[r²SCAN+U] AlCr3O6 (P-3m1): mean Bader basin volume (Al) = 3.8 Å³, mean Bader basin volume (Cr) = 7.6 Å³, mean Bader basin volume (O) = 12.8 Å³
[r²SCAN+rVV10] C₉H₁₂N₄O₃ (P-1): mean Bader basin volume (C) = 8.5 Å³, mean Bader basin volume (H) = 4.4 Å³, mean Bader basin volume (O) = 18.3 Å³, mean Bader basin volume (N) = 14.4 Å³